Computed values

According to r2SCAN and r2SCAN+rVV10, Ba2ZnTe2F2 (space group P-4m2, #115) has a highest polar LO phonon frequency of 331 cm^-1. According to PBEsol, Nb2Ir3Ru3 (space group P-6m2) (1 + 1 superlattice) has a S-wave velocity of the polycrystalline material of 3.322 km s⁻¹ and a Debye temperature Θ_D from the average sound velocity of 452.2 K.